DFT results

Task: estimate the r²SCAN+U result for Mn11O16 [#3].
Answer: magnetic moment per formula unit 25.00 μB

Task: estimate the r2SCAN meta-GGA result for LiLaO2 [P21/c].
Answer: total magnetic moment 0.00 μB per formula unit

Q: What does r2SCAN meta-GGA give for Hf2Se [#194]?
A: The total magnetic moment is 0.00 μB per formula unit.

Task: estimate the r2SCAN meta-GGA result for La3Pb [#221].
Answer: magnetic moment 1.11 μB/formula unit

Q: What does r2SCAN meta-GGA give for TbScO3 [Pnma] (remark: 4f moments left out)?
A: The total spin moment is 0.00 μB per formula unit.

Task: estimate the DFT (PBE) result for beta-BaCu2S2.
Answer: total magnetic moment 0.00 μB/formula unit

Task: estimate the HSEsol result for Mg3CdS4 [#6].
Answer: total magnetic moment 0.00 μB per formula unit

Q: What does r2SCAN meta-GGA give for Ho2CN2O2 [P-3m1] (remark: other calculations of this phase find no net moment)?
A: The magnetic moment per formula unit is 8.00 μB.

Q: What does r2SCAN meta-GGA give for Sc2Tc3Fe [P63/mmc]?
A: The magnetic moment is 0.00 μB per formula unit.

Task: estimate the revPBE result for Mn6PbGeC2 [P4/mmm] (remark: another spin order may be lower).
Answer: total magnetic moment 8.81 μB per formula unit

Task: estimate the r²SCAN+rVV10 result for Cd2Zn5I12 [#11].
Answer: total magnetic moment per formula unit 0.00 μB

Q: What does DFT (PBE) give for C2/c FeSiO3 clinopyroxene (remark: other calculations of this phase find no net moment)?
A: The total spin moment per formula unit is 4.0 μB.

Q: What does vdW-DF-cx give for Mn3Sn [#194] (remark: in its own antiferromagnetic order)?
A: The magnetic moment per formula unit is 0.00 μB.

Q: What does r²SCAN+U give for Cr3Rh2O12 [R-3]?
A: The magnetic moment per formula unit is 0.00 μB.

Task: estimate the r2SCAN meta-GGA result for Pd3In2As [#63].
Answer: total spin moment per formula unit 0.00 μB

Task: estimate the r2SCAN meta-GGA result for orthorhombic BaCl2.
Answer: total magnetic moment 0.00 μB/formula unit

Q: What does r2SCAN meta-GGA give for Fe4Ni15Ir [#123]?
A: The net magnetic moment per f.u. is 24.49 μ_B.

Task: estimate the HSE06+D3 result for BaS [#63].
Answer: magnetic moment 0.00 μB/formula unit

Task: estimate the r2SCAN meta-GGA result for ScAl4C4 [P-3m1].
Answer: magnetic moment 0.00 μB/formula unit

Q: What does DFT (PBE) give for KMgH3 [#221]?
A: The total spin moment is 0.00 μB per formula unit.

Q: What does r²SCAN+rVV10 give for Ba3MgIr2 [#63]?
A: The net moment is 0.00 μB/formula unit.

Task: estimate the r²SCAN+rVV10 result for La6As5 [#12].
Answer: total spin moment per formula unit 1.03 μB

Q: What does DFT-LDA give for Sc4BiS2 [#62]?
A: The magnetic moment is 0.00 μB per formula unit.

Task: estimate the r2SCAN meta-GGA result for V6Cr5Ru [Immm].
Answer: magnetic moment 2.53 μB/formula unit